Simulation summary

We ran r2SCAN meta-GGA on h-zirconium ruthenium phosphide (0001) (top layer Ru3P2, then Zr3P) and found that its work function φ is 4.92 eV. When BaSbAs2 (201) [No. 12] is calculated with r2SCAN+rVV10, the work function φ is 3.91 eV. When the (001) surface of MnIr2 [Cm] (ending in Ir over Mn) is calculated with r2SCAN meta-GGA, the work function φ is 4.86 eV. We ran r2SCAN meta-GGA on the (112) surface of Mg2NiBeGe2 [P-4m2] (no spin) and found that its work function φ is 4.33 eV. We ran r2SCAN meta-GGA on Sr3Rh8B6 (111) [No. 69] (top layer a half layer of Sr, then Rh) and found that its work function φ is 3.11 eV. When the (110) surface of Sc3NiZn2 [P4/mmm] (4.6 Å film) is calculated with HSE06 hybrid DFT, the work function φ is 3.56 eV. When ScZrAu2Ga2 (10-10) [No. 187] (top layer 2 Ga, then ScZr) is calculated with r2SCAN meta-GGA, the work function φ is 4.86 eV. We ran r2SCAN meta-GGA on RhSiTe (001) [No. 14] (top layer Te, then Si) and found that its work function φ is 4.70 eV. We ran r2SCAN meta-GGA on AgCu2O2(SO4)2 (10-1) [No. 12] (top layer a half layer of Ag, then O) and found that its work function φ is 7.97 eV. We ran r2SCAN meta-GGA on the (10-11) surface of YCo3 [R-3m] (ending in half a plane of Y over Co) and found that its work function φ is 2.87 eV.